Simulation summary

With r2SCAN+U, we obtain for MnAlBO4 in Pnma a total spin moment per formula unit of 0.00 μB. Calculations on vanadium chromium gallium oxide (V2CrGaO6) in R3 with vdW-DF-C09 (remark: other calculations of this phase find no net moment) yield a total spin moment per formula unit of 1.0 μB. Calculations on hafnium molybdenum sulfide (HfMo6S8) in R-3 with r²SCAN yield a total spin moment per formula unit of 0.00 μB. Calculations on Tl2TeO2F4 in C2/m with HSE06+D3 yield a total spin moment per formula unit of 0.00 μB. With r²SCAN, we obtain for CsK2Bi2Ta3O12 in C2/m a total spin moment per formula unit of 0.00 μB. With AM05, we obtain for iron gallium silicide (Fe3GaSi2) in P6/mmm a total spin moment per formula unit of 0.00 μB. Calculations on MnIrPtAu in Pmmm with LDA (remark: not the ground state) yield a total spin moment per formula unit of 3.69 μB. Calculations on Ba2CrMn2P2O2 in I4/mmm with r²SCAN yield a total spin moment per formula unit of 0.00 μB. Calculations on InGa4As5 in P21 with r2SCAN+rVV10 yield a total spin moment per formula unit of 0.00 μB. Calculations on CoPt8 intermetallic in I4/mmm with LDA yield a total spin moment per formula unit of 3.63 μB. With r2SCAN+D4, we obtain for AtI in Cmc21 a total spin moment per formula unit of 0.00 μB. Calculations on EuHg intermetallic in Pm-3m with HISS (remark: other calculations of this phase find no net moment) yield a total spin moment per formula unit of 7.11 μB. With HSE06+D3, we obtain for PbCu2SiS4 in P3221 a total spin moment per formula unit of 0.00 μB. Calculations on aluminum selenide (AlSe) in P63/mmc with HSE06+D3 yield a total spin moment per formula unit of 0.00 μB. With r2SCAN+rVV10, we obtain for NaCl-type PrBi (remark: 4f moments left out) a total spin moment per formula unit of 0.00 μB. Calculations on cesium vanadium telluride (CsVTe2) in C2/c with v2-sregTM yield a total spin moment per formula unit of 2.0 μB.